DFT results

- Ni5MnSb in P4/mmm, No. 123: r²SCAN magnetisation 0.70 T, spin polarisation at Fermi level -25 %
- YNbSn in P4/nmm: r²SCAN magnetisation 0.10 T, spin polarisation at Fermi level 36 %
- PaCaSr2O6 in P2_1/c, No. 14: r²SCAN magnetisation 0.074 T, spin polarisation at Fermi level -99 %
- CeLi2SbS4 in Imma, No. 74: r²SCAN magnetisation 0.067 T
- Fe2Y2O7 in Fd-3m, No. 227: r2SCAN+U magnetisation 0.74 T, spin polarisation at Fermi level 100 %
- Sn2GaSc6 in P-62m, No. 189: r²SCAN magnetisation 0.29 T, spin polarisation at Fermi level 87 %
- Mo2EuKO8 in P-1, No. 2: r²SCAN magnetisation 0.40 T
- MnCu3Se2S2 in C2, No. 5: r²SCAN magnetisation 0.15 T, spin polarisation at Fermi level 76 %